First-principles data

RuNb3 (space group P4/mmm, No. 123) was studied in r²SCAN, where its Nb 4d partial density of states at the Fermi level per eV per Nb atom equals 0.41 and its Ru 4d partial density of states at the Fermi level per eV per Ru atom equals 0.36.

InCdY (space group P63mc, No. 186) was studied in r²SCAN, where its ε_2^inter(0.5 eV) equals 5.2, its ε_2^inter(0.75 eV) equals 6.1, its ε_2^inter(1 eV) equals 26, its ε_2^inter(1.25 eV) equals 24, its ε_2^inter(1.5 eV) equals 50 and its ε_2^inter(2 eV) equals 20.

Within HSE06, S (space group P3221, No. 154) is found to have a theoretical energy gap of 2.94 eV. In experiments on S (native sulfur, Fddd), the band gap is 2.6 eV (approximate).

Within r²SCAN, a (001) slab of MgS (space group P4/m, No. 83) is found to have a valence band maximum below the vacuum level of 5.78 eV.

BiAu2Pd3 (space group P-3m1, No. 164) was studied in r²SCAN, where its average QTAIM charge of Pd equals -0.09 e, its average QTAIM charge of Au equals -0.21 e and its average QTAIM charge of Bi equals 0.69 e.

CdKCsO2 (space group C2/m, No. 12) was studied in r²SCAN, where its wavenumber of the lowest-lying optical phonon at the Brillouin zone centre (negative if imaginary) equals 34.76 cm⁻¹.

MnCe2O4 (space group Fd-3m, No. 227) was studied in r2SCAN+U, where its volumetric mass density equals 5.68 g/cm³.

Hf4GaC2As (space group P-6m2) was studied in r²SCAN, where its NN Hf–C separation equals 2.30 Å, its NN Hf–As separation equals 2.72 Å and its NN Hf–Ga separation equals 2.92 Å.

PtRhV4 (space group F-43m, No. 216) was studied in PBEsol, where its electronic density of states near the Fermi level (within about 0.2 eV) equals 0.933 states/eV per atom.

Within r²SCAN, ScGaGe2 (space group I4/mmm) is found to have an ε_2^inter(0.5 eV) of 69, an ε_2^inter(0.75 eV) of 56, an ε_2^inter(1 eV) of 51, an ε_2^inter(1.25 eV) of 51, an ε_2^inter(1.5 eV) of 49 and an ε_2^inter(2 eV) of 38.

Within r²SCAN, Ba2IrO5 (space group Pnma) (at 600 K) is found to have a lattice thermal conductivity (κ_l) along [100] of 0.82 W/m·K, a phonon thermal conductivity along b of 1.4 W/m·K and a κ_lat (c axis) of 0.72 W/m·K.

GaCo3 (space group P63/mmc, No. 194) was studied in r²SCAN, where its Ga quadrupolar coupling magnitude equals 2.45 MHz and its highest-frequency Ga NQR line equals 1.22 MHz.